Simulation summary

With HSE06, we obtain for the palladium gold fluoride PdAuF₆ (space group P2₁/c, #14) a calculated band gap of 1.7 eV. With r2SCAN+SOC, we obtain for Ca2Cu2PAs (space group P-6m2) (+1.6% uniaxial strain along [1-100]) (remark: doubtful: the gap is so narrow that the bands may be crossed or inverted) a calculated band gap of 0.0 eV. Calculations on BiY₆As₂P₃ (space group C2/m, #12) with HSE06 yield a calculated band gap of 0.0 eV. With r2SCAN, we obtain for intermetallic BaAg₃Cd₂ (space group P6/mmm, #191) a calculated band gap of 0.0 eV.